CdInSbTe in R3m, no. 160 was studied in r2SCAN+rVV10, where its root-mean-square displacement of cadmium along the c axis at 298 K equals 0.145 angstrom, its rms thermal displacement of Cd atoms normal to the c axis at 298 K equals 0.158 angstrom, its root-mean-square displacement of indium along the c axis at 298 K equals 0.139 angstrom, its rms thermal displacement of In atoms normal to the c axis at 298 K equals 0.131 angstrom, its root-mean-square displacement of antimony along the c axis at 298 K equals 0.128 angstrom and its rms thermal displacement of Sb atoms normal to the c axis at 298 K equals 0.122 angstrom.